antiperovskite InLa₃O (Pm3̄m, No. 221) was studied in HISS, where its DOS within ~0.4 eV of EF equals 0.505 states/eV per atom.

Within r2SCAN, Sc4GeS3 (I4/mmm) is found to have a ΔEf of -1.9 eV atom⁻¹.